Q: What does r2SCAN give for orthorhombic Y$_2$AgGe (space group Amm2)?
A: The unscreened plasma energy of the conduction electrons is 2.59 eV, the unscreened plasma energy (minimum over polarisation directions) is 1.86 eV, the ħω of the lowest plasmon is 13.30 eV, the opaque-surface solar absorptance α$_{sol}$ is 51 %, the visible light transmission (VLT) through a 10 nm film is 32 % and the energy width ΔE of the hyperbolic window is 0.00 eV.

Q: What does r²SCAN shifted to the HSE06 gap give for orthorhombic RbHfF$_5$ (space group Cmce)?
A: The static index of refraction (electronic only) is 1.51, the ε$_∞$ is 2.28, the refractive index at a wavelength of 589 nm is 1.52, the Δn (long-wavelength limit) is 0.025, the double refraction for 589 nm light is 0.026 and the Abbe no. is 98.

Q: What does HSE06 give for Ga on Al's site next to a vacancy of Al in theta-Al2O3 (space group C2/m)?
A: The (0/+) thermodynamic transition level above the valence band edge is 0.34 eV, the donor ionization energy (0/+) is 6.22 eV, the acceptor ionization energy (-/0) is 1.16 eV, the (-/0) thermodynamic transition level below the conduction band edge is 5.41 eV, the (2-/-) thermodynamic transition level above the valence band edge is 1.57 eV and the (2-/-) thermodynamic transition level below the conduction band edge is 5.00 eV.

Task: estimate the PET-OMAD-S (machine-learned potential) result for orthorhombic SrGa$_2$Se$_2$Te$_2$ (space group Cccm).
Answer: lowest ω$_{opt}$(Γ) (< 0 if imaginary) 36.28 cm^-1

Q: What does r2SCAN give for Zr2Fe2Ni5 (space group C2/m)?
A: The mean Bader effective charge Q$_B$ of Zr is 1.60 e, the mean Bader effective charge Q$_B$ of Fe is -0.10 e and the mean Bader effective charge Q$_B$ of Ni is -0.60 e.

Task: estimate the r²SCAN+U result for monoclinic Cu$_2$P$_3$O$_9$ (space group C2/m).
Answer: J$_s$ 0.069 T and spin polarization at the Fermi level -100 %

Task: estimate the r2SCAN result for rhombohedral Sc$_4$Ni$_2$Cu (space group R$\bar{3}$m).
Answer: L* 69, redness (a*) 4, yellowness (b*) -2 and CIELAB chroma C* 5

Q: What does r2SCAN give for orthorhombic AlSbO$_4$ (space group Pnc2)?
A: The switching energy barrier ΔE (upper limit) is 209 meV per atom, the polar well depth ΔE per atom (upper bound) is 209 meV per atom, the upper bound on the theoretical polarization switching field is 197 MV/cm and the excess energy of the non-polar reference phase over the polar crystal is 209 meV per atom.

Task: estimate the SevenNet-0 (machine-learned potential) result for tetragonal WAl$_8$ (space group I4/mmm) (remark: doubtful: it relaxed to a cell whose proportions differ from the given one's by over 8%; without LO-TO splitting).
Answer: highest phonon wavenumber at q = 0 (without LO–TO splitting) 277 cm^-1

Q: What does r²SCAN+SOC give for valence-band holes in tetragonal AgCu$_2$SbS$_4$ (space group I$\bar{4}$2m) (remark: The undoped crystal's own electrons and holes change the coefficient by 10 μV/K or more up to 10¹⁹ per cm³ at 300 K, up to 10²⁰ at 600 K and up to 10²⁰ at 900 K, and the second set's often at heavier doping and lower temperature too. Those values, of which some even have their sign reversed, hang on the gap, and on giving electrons and holes the same relaxation time. r2SCAN usually makes a gap too narrow. HSE06 gives these bands a gap of 0.72 eV)?
A: The maximum S²σ/τ at 300 K is 14 ×10¹⁰ W/(m K² s), the maximum S²σ/τ at 600 K is 43 ×10¹⁰ W/(m K² s) and the maximum S²σ/τ at 900 K is 68 ×10¹⁰ W/(m K² s).

Task: estimate the r2SCAN result for rhombohedral Li$_8$TaNb$_7$O$_{24}$ (space group R3).
Answer: single-crystal elastic constant C15 0.2 GPa

Task: estimate the r²SCAN on a learned potential's paths result for diffusion of interstitial Cu in famatinite (Cu$_3$SbS$_4$) (path: the easiest that leads in all three directions).
Answer: energy barrier for 3D migration 0.24 eV